Calculated properties

Ca2 Ni3 Pd1 Sb4 (P$\bar{4}$m2) by r²SCAN -> 5p orbital population per Sb atom (occupied states) 3.9, centre of gravity of the occupied Sb 5p states with respect to the Fermi energy -3.62 eV
Ba1 F6 K1 Sc1 (P$\bar{3}$1c) by r²SCAN -> 3p orbital population per K atom (occupied states) 6.0, band center ε_3p − E$_{VBM}$ of occupied K states -9.08 eV, 5p orbital population per Ba atom (occupied states) 5.9, band center ε_5p − E$_{VBM}$ of occupied Ba states -8.35 eV, 3d orbital population per Sc atom (occupied states) 1.0, band center ε_3d − E$_{VBM}$ of occupied Sc states -1.56 eV
Ag6 Cl1 F3 Mo2 O7 (P3m1) by r²SCAN -> 4d orbital population per Ag atom (occupied states) 9.9, band center ε_4d − E$_{VBM}$ of occupied Ag states -1.73 eV, 4d orbital population per Mo atom (occupied states) 3.4, band center ε_4d − E$_{VBM}$ of occupied Mo states -5.13 eV, 2p orbital population per O atom (occupied states) 4.8, band center ε_2p − E$_{VBM}$ of occupied O states -3.72 eV
Ge1 La1 Pd2 Pt1 (I4mm) by r²SCAN -> 5d orbital population per Pt atom (occupied states) 8.9, centre of gravity of the occupied Pt 5d states with respect to the Fermi energy -3.56 eV, 4s orbital population per Ge atom (occupied states) 1.4, centre of gravity of the occupied Ge 4s states with respect to the Fermi energy -9.40 eV, 4p orbital population per Ge atom (occupied states) 2.7, centre of gravity of the occupied Ge 4p states with respect to the Fermi energy -3.78 eV
Cr1 Fe1 V2 (P4/mmm) by r²SCAN -> 3d orbital population per V atom (occupied states) 3.9, centre of gravity of the occupied V 3d states with respect to the Fermi energy -2.07 eV, 3d orbital population per Cr atom (occupied states) 5.2, centre of gravity of the occupied Cr 3d states with respect to the Fermi energy -1.95 eV, 3d orbital population per Fe atom (occupied states) 6.7, centre of gravity of the occupied Fe 3d states with respect to the Fermi energy -2.91 eV
Cs$_{2}$Zn$_{5}$(HPO$_{4}$)$_{6}$·4H$_{2}$O (P$\bar{1}$) by r²SCAN+rVV10 -> 3p orbital population per P atom (occupied states) 1.1, band center ε_3p − E$_{VBM}$ of occupied P states -5.08 eV, 2p orbital population per O atom (occupied states) 5.1, band center ε_2p − E$_{VBM}$ of occupied O states -3.01 eV
C6 La1 Y2 (C2/m) by r²SCAN -> 2p orbital population per C atom (occupied states) 3.0, centre of gravity of the occupied C 2p states with respect to the Fermi energy -4.86 eV
In3 Ru1 Y2 (P6$_{3}$/mmc) by r²SCAN -> 5p orbital population per In atom (occupied states) 2.3, centre of gravity of the occupied In 5p states with respect to the Fermi energy -2.89 eV
Ag2 Cl12 Pb5 (C2/m) by r²SCAN+rVV10 -> 4d orbital population per Ag atom (occupied states) 9.9, band center ε_4d − E$_{VBM}$ of occupied Ag states -1.87 eV, 6s orbital population per Pb atom (occupied states) 2.0, band center ε_6s − E$_{VBM}$ of occupied Pb states -7.11 eV, 6p orbital population per Pb atom (occupied states) 1.2, 3p orbital population per Cl atom (occupied states) 5.5
Ca1 P2 Pd4 (Cmmm) by r²SCAN -> 4d orbital population per Pd atom (occupied states) 9.3, centre of gravity of the occupied Pd 4d states with respect to the Fermi energy -3.19 eV, 3p orbital population per P atom (occupied states) 3.7, centre of gravity of the occupied P 3p states with respect to the Fermi energy -4.81 eV
Ga9 Sc2 Y1 (P4/mmm) by r²SCAN -> 4d orbital population per Y atom (occupied states) 2.5, centre of gravity of the occupied Y 4d states with respect to the Fermi energy -2.80 eV, 3d orbital population per Sc atom (occupied states) 2.1, centre of gravity of the occupied Sc 3d states with respect to the Fermi energy -2.24 eV, 4s orbital population per Ga atom (occupied states) 1.1, centre of gravity of the occupied Ga 4s states with respect to the Fermi energy -6.31 eV
Al3 Ge4 Sm2 (Cmce) by r²SCAN -> 4p orbital population per Ge atom (occupied states) 2.9, centre of gravity of the occupied Ge 4p states with respect to the Fermi energy -3.43 eV
Ga2 In1 Te4 (P$\bar{4}$2m) by r²SCAN+rVV10 -> 5s orbital population per In atom (occupied states) 1.2, centre of gravity of the occupied In 5s states with respect to the Fermi energy -7.13 eV, 5p orbital population per In atom (occupied states) 1.7, 4s orbital population per Ga atom (occupied states) 1.3, centre of gravity of the occupied Ga 4s states with respect to the Fermi energy -7.34 eV, 4p orbital population per Ga atom (occupied states) 1.8
Cs2 F6 Se1 (P$\bar{3}$m1) by r²SCAN -> 5p orbital population per Cs atom (occupied states) 6.0, band center ε_5p − E$_{VBM}$ of occupied Cs states -5.95 eV, 4p orbital population per Se atom (occupied states) 1.7, band center ε_4p − E$_{VBM}$ of occupied Se states -6.16 eV, 2p orbital population per F atom (occupied states) 5.5, band center ε_2p − E$_{VBM}$ of occupied F states -3.12 eV
C$_{16}$H$_{11}$NO$_{2}$ (P$\bar{1}$) by r²SCAN+rVV10 -> 2p orbital population per C atom (occupied states) 2.7, band center ε_2p − E$_{VBM}$ of occupied C states -4.97 eV, 1s orbital population per H atom (occupied states) 0.7, band center ε_1s − E$_{VBM}$ of occupied H states -5.93 eV, 2p orbital population per O atom (occupied states) 4.4, band center ε_2p − E$_{VBM}$ of occupied O states -4.67 eV
CsAg2SnCl8 (P-1) by r²SCAN+rVV10 -> 5p orbital population per Cs atom (occupied states) 6.0, band center ε_5p − E$_{VBM}$ of occupied Cs states -6.74 eV, 4d orbital population per Ag atom (occupied states) 9.7, band center ε_4d − E$_{VBM}$ of occupied Ag states -2.58 eV, 5s orbital population per Sn atom (occupied states) 1.1, band center ε_5s − E$_{VBM}$ of occupied Sn states -8.82 eV
Co15 Ni2 Y2 (R$\bar{3}$m) by r²SCAN -> 4d orbital population per Y atom (occupied states) 2.4, centre of gravity of the occupied Y 4d states with respect to the Fermi energy -2.79 eV, 3d orbital population per Co atom (occupied states) 7.7, centre of gravity of the occupied Co 3d states with respect to the Fermi energy -2.90 eV, 3d orbital population per Ni atom (occupied states) 8.9, centre of gravity of the occupied Ni 3d states with respect to the Fermi energy -2.08 eV
S4 Si1 Tl4 (Cc) by r²SCAN+rVV10 -> 6s orbital population per Tl atom (occupied states) 1.8, band center ε_6s − E$_{VBM}$ of occupied Tl states -4.16 eV, 6p orbital population per Tl atom (occupied states) 1.0, 3p orbital population per Si atom (occupied states) 2.2, 3p orbital population per S atom (occupied states) 4.6, band center ε_3p − E$_{VBM}$ of occupied S states -2.20 eV
Ba4SrMo3O12 (Immm) by r²SCAN+U -> 5p orbital population per Ba atom (occupied states) 5.9, band center ε_5p − E$_{VBM}$ of occupied Ba states -12.77 eV, 4d orbital population per Mo atom (occupied states) 3.6, band center ε_4d − E$_{VBM}$ of occupied Mo states -4.91 eV, 2p orbital population per O atom (occupied states) 5.0, band center ε_2p − E$_{VBM}$ of occupied O states -3.87 eV
La2Pt4SbAs3 (P-4m2) by r²SCAN -> 5d orbital population per La atom (occupied states) 2.1, centre of gravity of the occupied La 5d states with respect to the Fermi energy -3.00 eV, 4f orbital population per La atom (occupied states) 0.2, centre of gravity of the occupied La 4f states with respect to the Fermi energy -2.04 eV, 5d orbital population per Pt atom (occupied states) 8.9, centre of gravity of the occupied Pt 5d states with respect to the Fermi energy -3.81 eV
PbBi2Se2S2 (R-3m) by r²SCAN+rVV10 -> 6s orbital population per Pb atom (occupied states) 1.9, band center ε_6s − E$_{VBM}$ of occupied Pb states -7.25 eV, 6p orbital population per Pb atom (occupied states) 1.5, 6s orbital population per Bi atom (occupied states) 2.0, band center ε_6s − E$_{VBM}$ of occupied Bi states -10.43 eV, 6p orbital population per Bi atom (occupied states) 2.3
Ba1 La4 Mn5 O15 (C2/m) by r²SCAN+U -> 3d orbital population per Mn atom (occupied states) 4.9, centre of gravity of the occupied Mn 3d states with respect to the Fermi energy -4.61 eV, 2p orbital population per O atom (occupied states) 5.0, centre of gravity of the occupied O 2p states with respect to the Fermi energy -4.17 eV
Mg6 Sr2 Zn3 (P$\bar{6}$2m) by r²SCAN -> 3d orbital population per Zn atom (occupied states) 10, centre of gravity of the occupied Zn 3d states with respect to the Fermi energy -7.30 eV
B11 ZrAg (P4/nmm) by r²SCAN -> 4d orbital population per Zr atom (occupied states) 3.1, centre of gravity of the occupied Zr 4d states with respect to the Fermi energy -1.44 eV, 4d orbital population per Ag atom (occupied states) 9.8, centre of gravity of the occupied Ag 4d states with respect to the Fermi energy -4.99 eV